First-principles data

At the PBEsol, harmonic level, tetragonal radium tin oxide Ra₂SnO₄ [I4/mmm] shows a lowest zone-centre optic phonon wavenumber calculated with PBEsol (negative when imaginary) of 70 1/cm, a GGA-PBEsol frequency of the top Gamma-point phonon excluding the LO shift of 550 1/cm, a lowest phonon frequency at cell-doubling q-points (PBEsol, negative if imaginary) of 37 1/cm, a largest imaginary phonon frequency from PBEsol (shown as negative, 0 if none) of 0 1/cm, a PBEsol highest phonon frequency ω_max of 657 1/cm and a mean vibrational frequency calculated with the PBEsol functional of 244 1/cm.
According to PBEsol, harmonic, LiNi3O4 [I4/mmm] has a lowest zone-centre optic phonon wavenumber calculated with PBEsol (negative when imaginary) of 186 1/cm, a GGA-PBEsol frequency of the top Gamma-point phonon excluding the LO shift of 541 1/cm, a lowest phonon frequency at cell-doubling q-points (PBEsol, negative if imaginary) of 117 1/cm, a largest imaginary phonon frequency from PBEsol (shown as negative, 0 if none) of 0 1/cm, a PBEsol highest phonon frequency ω_max of 543 1/cm and a mean vibrational frequency calculated with the PBEsol functional of 314 1/cm.
According to PBEsol, harmonic, tetragonal strontium indium tantalum oxide Sr₂InTaO₆ [I4/m] has a lowest zone-centre optic phonon wavenumber calculated with PBEsol (negative when imaginary) of -81 1/cm, a GGA-PBEsol frequency of the top Gamma-point phonon excluding the LO shift of 813 1/cm, a lowest phonon frequency at cell-doubling q-points (PBEsol, negative if imaginary) of -61 1/cm, a largest imaginary phonon frequency from PBEsol (shown as negative, 0 if none) of -81 1/cm and a PBEsol highest phonon frequency ω_max of 814 1/cm.
At the PBEsol, harmonic level, hexagonal Tm-Lu-Au-Bi compound Tm₃Lu₃AuBi₂ [P6̄2m] shows a lowest zone-centre optic phonon wavenumber calculated with PBEsol (negative when imaginary) of 39 1/cm, a GGA-PBEsol frequency of the top Gamma-point phonon excluding the LO shift of 121 1/cm, a lowest phonon frequency at cell-doubling q-points (PBEsol, negative if imaginary) of 19 1/cm, a largest imaginary phonon frequency from PBEsol (shown as negative, 0 if none) of 0 1/cm, a PBEsol highest phonon frequency ω_max of 140 1/cm and a mean vibrational frequency calculated with the PBEsol functional of 81 1/cm.
At the PBEsol, harmonic level, orthorhombic RbHClF [Pmn2₁] shows a lowest zone-centre optic phonon wavenumber calculated with PBEsol (negative when imaginary) of 32 1/cm, a GGA-PBEsol frequency of the top Gamma-point phonon excluding the LO shift of 2642 1/cm, a lowest phonon frequency at cell-doubling q-points (PBEsol, negative if imaginary) of 21 1/cm, a largest imaginary phonon frequency from PBEsol (shown as negative, 0 if none) of 0 1/cm, a PBEsol highest phonon frequency ω_max of 2710 1/cm and a mean vibrational frequency calculated with the PBEsol functional of 445 1/cm.
According to PBEsol, harmonic, rhombohedral yttrium thorium sulfide YThS₂ [R3̄m] has a lowest zone-centre optic phonon wavenumber calculated with PBEsol (negative when imaginary) of 118 1/cm, a GGA-PBEsol frequency of the top Gamma-point phonon excluding the LO shift of 305 1/cm, a lowest phonon frequency at cell-doubling q-points (PBEsol, negative if imaginary) of 67 1/cm, a largest imaginary phonon frequency from PBEsol (shown as negative, 0 if none) of 0 1/cm, a PBEsol highest phonon frequency ω_max of 311 1/cm and a mean vibrational frequency calculated with the PBEsol functional of 197 1/cm.
At the PBEsol, harmonic level, hexagonal barium platinum antimonide BaPtSb [P6̄m2] (element: Pt) shows a lowest zone-centre optic phonon wavenumber calculated with PBEsol (negative when imaginary) of 57 1/cm, a GGA-PBEsol frequency of the top Gamma-point phonon excluding the LO shift of 181 1/cm, a lowest phonon frequency at cell-doubling q-points (PBEsol, negative if imaginary) of 36 1/cm, a largest imaginary phonon frequency from PBEsol (shown as negative, 0 if none) of 0 1/cm, a PBEsol highest phonon frequency ω_max of 186 1/cm and a mean vibrational frequency calculated with the PBEsol functional of 92 1/cm.
According to PBEsol, harmonic, tetragonal B₂N [I4̄m2] has a lowest zone-centre optic phonon wavenumber calculated with PBEsol (negative when imaginary) of 602 1/cm, a GGA-PBEsol frequency of the top Gamma-point phonon excluding the LO shift of 1133 1/cm, a lowest phonon frequency at cell-doubling q-points (PBEsol, negative if imaginary) of -238 1/cm, a largest imaginary phonon frequency from PBEsol (shown as negative, 0 if none) of -260 1/cm and a PBEsol highest phonon frequency ω_max of 1133 1/cm.
According to PBEsol, harmonic, rhombohedral cesium aluminum fluoride Cs₃Al₂F₉ [R3m] has a lowest zone-centre optic phonon wavenumber calculated with PBEsol (negative when imaginary) of 51 1/cm, a GGA-PBEsol frequency of the top Gamma-point phonon excluding the LO shift of 671 1/cm, a lowest phonon frequency at cell-doubling q-points (PBEsol, negative if imaginary) of 30 1/cm, a largest imaginary phonon frequency from PBEsol (shown as negative, 0 if none) of 0 1/cm, a PBEsol highest phonon frequency ω_max of 696 1/cm and a mean vibrational frequency calculated with the PBEsol functional of 260 1/cm.
At the PBEsol, harmonic level, rhombohedral magnesium titanium nitride MgTiN₂ [R3̄m] shows a lowest zone-centre optic phonon wavenumber calculated with PBEsol (negative when imaginary) of 49 1/cm, a GGA-PBEsol frequency of the top Gamma-point phonon excluding the LO shift of 680 1/cm, a lowest phonon frequency at cell-doubling q-points (PBEsol, negative if imaginary) of -100 1/cm, a largest imaginary phonon frequency from PBEsol (shown as negative, 0 if none) of -100 1/cm and a PBEsol highest phonon frequency ω_max of 703 1/cm.
According to PBEsol, harmonic, tetragonal rubidium barium protactinium oxide Rb₂BaPa₂O₇ [I4/mmm] has a lowest zone-centre optic phonon wavenumber calculated with PBEsol (negative when imaginary) of 55 1/cm, a GGA-PBEsol frequency of the top Gamma-point phonon excluding the LO shift of 682 1/cm, a lowest phonon frequency at cell-doubling q-points (PBEsol, negative if imaginary) of -76 1/cm, a largest imaginary phonon frequency from PBEsol (shown as negative, 0 if none) of -76 1/cm and a PBEsol highest phonon frequency ω_max of 776 1/cm.
At the PBEsol, harmonic level, cubic calcium rhenium hydride Ca₂ReH₆ [Fm3̄m] (element: H) shows a lowest zone-centre optic phonon wavenumber calculated with PBEsol (negative when imaginary) of 162 1/cm, a GGA-PBEsol frequency of the top Gamma-point phonon excluding the LO shift of 1834 1/cm, a lowest phonon frequency at cell-doubling q-points (PBEsol, negative if imaginary) of 73 1/cm, a largest imaginary phonon frequency from PBEsol (shown as negative, 0 if none) of 0 1/cm, a PBEsol highest phonon frequency ω_max of 1834 1/cm and a mean vibrational frequency calculated with the PBEsol functional of 675 1/cm.